Simulation summary

Na2BiSbO6 in P2_1/c, monoclinic, (1 0 0) slab
functional: the study of adsorption in HSE06 (starting from r²SCAN's structures)
Ead of H using HSE06: -2.21 eV